First-principles data

r²SCAN+rVV10 gives the KMgF<sub>3</sub>(110) (cubic perovskite type)–Al(001) interface an interlayer distance at the interface of 1.94 Å.
r²SCAN+rVV10 gives the LaAlO<sub>3</sub>(10−14) (rhombohedral perovskite type)–CuPd(110) interface an interlayer distance at the interface of 1.80 Å.
r²SCAN+rVV10 predicts that the O-terminated PdCoO<sub>2</sub>(0001) (delafossite type)–Mo(110) interface has an interlayer distance at the interface of 1.67 Å.